Crystal & Method & Remark & Result \\
\hline
F-43m InAs(110) on P-4m2 InGaAs2(100) [zincblende (110)] & r2SCAN+rVV10 with HSE06 band edges & not checked against measurements & valence offset (film less substrate) -0.06 eV; conduction offset (film less substrate) -0.33 eV \\
calcium zirconate (010)/tetragonal zirconia (001) stack & r2SCAN+rVV10 with HSE06 band edges & - & valence offset (film less substrate) 0.171 eV; conduction offset (film less substrate) 0.112 eV \\
PtGeSe (100)/tetragonal lead titanate (210) stack, lattice match 2 & r2SCAN+rVV10 with HSE06 band edges & - & valence offset (film less substrate) 1.18 eV; conduction offset (film less substrate) -0.777 eV \\
I-42d AgAlSe2(101) on I-42d AgInS2(101) & r2SCAN+rVV10 with HSE06 band edges & not checked against measurements & valence offset (film less substrate) 0.05 eV; conduction offset (film less substrate) 0.91 eV \\
cubic zinc sulfide (110)/bismuth oxide (010) stack & r2SCAN+rVV10 with HSE06 band edges & - & valence offset (film less substrate) 0.165 eV; conduction offset (film less substrate) 0.508 eV \\
Pnnm FeP2(101) on F-43m CdS(100) & r2SCAN+rVV10 with HSE06 band edges & - & valence offset (film less substrate) 0.609 eV; conduction offset (film less substrate) 0.114 eV \\
Fm-3m CaF2(111) on P42/mnm SnO2(100) & r2SCAN+rVV10 with HSE06 band edges & - & valence offset (film less substrate) -1.76 eV; conduction offset (film less substrate) 4.88 eV \\
AgYTe$_{2}$ (101)/indium phosphide (111)B stack, lattice match 2 & r2SCAN+rVV10 with HSE06 band edges & - & valence offset (film less substrate) 0.142 eV; conduction offset (film less substrate) 0.198 eV \\
barium bromide (100)/indium oxide (100) stack & r2SCAN+rVV10 with HSE06 band edges & - & valence offset (film less substrate) 0.154 eV; conduction offset (film less substrate) 2.74 eV \\
potassium bromide (100)/monoclinic zirconia (11-1) stack & r2SCAN+rVV10 with HSE06 band edges & - & valence offset (film less substrate) 0.562 eV; conduction offset (film less substrate) 0.877 eV \\
gadolinium titanate (100)/Ag$_{2}$BaSnS$_{4}$ (001) stack & r2SCAN+rVV10 with HSE06 band edges & 4f levels left out & valence offset (film less substrate) -2.33 eV; conduction offset (film less substrate) 0.84 eV \\
Fm-3m Li2Se(110) on P3121 GeO2(10-11) & r2SCAN+rVV10 with HSE06 band edges & - & valence offset (film less substrate) 3.24 eV; conduction offset (film less substrate) 1.48 eV \\
P42/mnm TiO2(110) on P212121 BaSiO3(001), fit 2 & r2SCAN+rVV10 with HSE06 band edges & - & valence offset (film less substrate) -0.203 eV; conduction offset (film less substrate) -3.29 eV \\
P-43m Cu3VS4(100) on P4/nmm WO3(001) & r2SCAN+rVV10 with HSE06 band edges & - & valence offset (film less substrate) 1.37 eV; conduction offset (film less substrate) 1.71 eV \\
Sr$_{2}$Sn (001)/Si$_{3}$Ge (210) [diamond structure (310)] stack & r2SCAN+rVV10 with HSE06 band edges & - & valence offset (film less substrate) 0.11 eV; conduction offset (film less substrate) -0.19 eV \\
I-42d ZnGeAs2(101) on I-42d ZnGeP2(101), fit 2 & HSE06 & not checked against measurements & valence offset (film less substrate) 0.50 eV; conduction offset (film less substrate) -0.32 eV \\
Sr$_{3}$SiO (001)/strontium titanate (110) stack & r2SCAN+rVV10 with HSE06 band edges & - & valence offset (film less substrate) 3.51 eV; conduction offset (film less substrate) 0.859 eV \\
barium oxide (100)/osmium diantimonide (010) stack & r2SCAN+rVV10 with HSE06 band edges & - & valence offset (film less substrate) -0.0958 eV; conduction offset (film less substrate) 2.25 eV \\
gadolinium scandate (001)/copper indium diselenide (110) stack & r2SCAN+rVV10 with HSE06 band edges & 4f levels left out & valence offset (film less substrate) -1.91 eV; conduction offset (film less substrate) 3.63 eV \\
barium zincate (10-10)/rubidium hexachloroplatinate (111) stack & r2SCAN+rVV10 with HSE06 band edges & - & valence offset (film less substrate) 1.39 eV; conduction offset (film less substrate) 2.36 eV \\
SrCaSn (100)/Ba$_{2}$ZrS$_{4}$ (001) stack & r2SCAN+rVV10 with HSE06 band edges & - & valence offset (film less substrate) 2.11 eV; conduction offset (film less substrate) 1.37 eV \\
P4/nmm LaOF(001) on Pm-3m SrTiO3(110), fit 4 & r2SCAN+rVV10 with HSE06 band edges & - & valence offset (film less substrate) -0.265 eV; conduction offset (film less substrate) 2.79 eV \\
hafnium silicate (101)/yttrium borate (100) stack & r2SCAN+rVV10 with HSE06 band edges & - & valence offset (film less substrate) -0.20 eV; conduction offset (film less substrate) -0.03 eV \\
cobalt sulfarsenide (010)/zinc selenide (100) stack & r2SCAN+rVV10 with HSE06 band edges & - & valence offset (film less substrate) 0.24 eV; conduction offset (film less substrate) -0.32 eV \\
Fm-3m K2Te(110) on P-43m Cu3NbSe4(110), fit 2 & r2SCAN+rVV10 with HSE06 band edges & - & valence offset (film less substrate) 0.128 eV; conduction offset (film less substrate) 0.761 eV \\
R-3c Al2O3(0001) on P-3m1 Mg3Sb2(0001), fit 2 & r2SCAN+rVV10 with HSE06 band edges & - & valence offset (film less substrate) -4.69 eV; conduction offset (film less substrate) 2.99 eV \\
gadolinium scandate (100)/aluminum antimonide (110) stack & r2SCAN+rVV10 with HSE06 band edges & 4f levels left out & valence offset (film less substrate) -3.23 eV; conduction offset (film less substrate) 1.50 eV \\
lanthanum oxyorthosilicate (10-1)/lanthanum nitride (100) stack & r2SCAN+rVV10 with HSE06 band edges & - & valence offset (film less substrate) -3.09 eV; conduction offset (film less substrate) 2.51 eV \\
lead sulfide (100)/strontium hafnate (010) stack & r2SCAN+rVV10 with HSE06 band edges & - & valence offset (film less substrate) 2.87 eV \\
R-3m Th3N4(0001) on P4/nmm AgLaOS(001) & r2SCAN+rVV10 with HSE06 band edges & - & valence offset (film less substrate) 0.684 eV; conduction offset (film less substrate) 0.526 eV \\
Bi$_{2}$Se$_{3}$O$_{10}$ (110)/calcium fluoride (111) stack & r2SCAN+rVV10 with HSE06 band edges & - & valence offset (film less substrate) 2.13 eV \\
silver sulfate (011)/cubic gallium nitride (110) stack & r2SCAN+rVV10 with HSE06 band edges & - & valence offset (film less substrate) -1.05 eV; conduction offset (film less substrate) -0.892 eV \\